When RuSbAs in Pmn21 (on the lattice of NiSbAs) is calculated with DFT (r2SCAN), the lowest optical-branch frequency at the BZ center (negative for an imaginary mode) is 70.40 cm-1.
When Ir$_4$PtGa$_5$ in P4/mmm, no. 123 is calculated with DFT (r2SCAN), the compression modulus is 230 GPa.
When Ba$_2$MgOsO$_6$ in Fm-3m, no. 225 is calculated with DFT (r2SCAN), the abs(m$_{spin}$) on Os (SOC) is 0.85 Bohr magnetons and the net spin magnetisation including spin-orbit coupling is 1.92 μB per formula unit.
When GdBi3O6 in R-3m is calculated with r²SCAN+rVV10, the mass density is 9.21 g/cc, the energy above the lowest-energy combination of other phases is 185 meV/atom and the cohesive energy (E$_{coh}$) is 4.69 eV/atom.